Crystal, Symmetry, Functional, Result
Ba2TiSnO6, P4/mmm, rigid-ion Morse (force field), volume of the conventional unit cell 134.4 Å³; number of atoms in the cell 10; volume per atom 13.44 Å³
AlWO2Cl4, C2/m, r2SCAN+U+rVV10, volume of the conventional unit cell (Z = 2) 299.0 Å³
Hg2SO4, P2/c, optB88-vdW, volume of the conventional unit cell 240.8 Å³; number of formula units Z 2
Ti4NiRu, P4/mmm, r²SCAN, volume of the conventional unit cell 88.80 Å³; number of atoms in the cell 6; volume per atom 14.80 Å³